Computed values

According to DFT-LDA, TiP2S6 (Fdd2) (remark: doubtful: it relaxed to a cell whose proportions differ from the given one's by over 8%) has a cell volume V of 1682 Å³ and a number of formula units Z of 8.
According to DFT (PBEsol), NaBiSeTe (P3m1, trigonal) has a cell volume V (Z = 1) of 138.5 Å³.
At the DFT (PBEsol) level, Hf₂MnFe₃ (R3̄m, rhombohedral) shows a cell volume V (hexagonal axes) of 244.3 Å³ and a number of formula units Z of 3.
At the MEAM (force field) level, Pd₅Cu (Cmmm, orthorhombic) shows a cell volume V (Z = 2) of 169.1 Å³.
At the SevenNet-l3i5 (machine-learned potential) level, Mn₂CoO₃ (P3̄m1, trigonal) shows a cell volume V of 65.48 Å³ and a number of atoms in the cell of 6.
At the r2SCAN meta-GGA level, P₂S₂Se (Immm, orthorhombic) shows a cell volume V of 185.8 Å³ and a number of atoms in the cell of 10.
At the r2SCAN meta-GGA level, hexagonal trisodium phosphide (P6₃/mmc, hexagonal) shows a cell volume V of 184.6 Å³ and a number of atoms in the cell of 8.
According to PET-OMat-S (machine-learned potential), In₂AlGaO₆ (Cm, monoclinic) has a cell volume V of 244.6 Å³, a number of atoms in the cell of 20 and a volume per atom of 12.23 Å³.
At the r²SCAN+rVV10 level, Tl2HgS4 (I-42m) shows a cell volume V (Z = 2) of 364.1 Å³.
At the r²SCAN+rVV10 level, SnSiF (P2/c, monoclinic) shows a cell volume V (Z = 24) of 1410 Å³.
According to PET-MAD-S 1.6 (machine-learned potential), Ga₂InP₂As (Imm2, orthorhombic) has a cell volume V (Z = 2) of 273.0 Å³.
At the r2SCAN meta-GGA level, Sm₃Bi (I4̄, tetragonal) shows a cell volume V of 1052 Å³ and a number of atoms in the cell of 32.
According to MACE-MPA-0+D3(BJ) (machine-learned potential), InGaTe₃ (Cmc2₁, orthorhombic) has a cell volume V (20 atoms) of 617.9 Å³.
According to DFT (PBEsol), hexagonal lanthanum(III) oxide (P3̄m1, trigonal) has a cell volume V of 79.70 Å³ and a number of formula units Z of 1.
At the r2SCAN meta-GGA level, LiHfRhSn (F-43m) shows a cell volume V of 262.1 Å³, a number of formula units Z of 4 and a volume per atom of 16.38 Å³.
According to DFT (PBEsol), Hf₃Ti₃Si₄ (Amm2, orthorhombic) has a cell volume V (20 atoms) of 324.2 Å³ and a volume per atom of 16.21 Å³.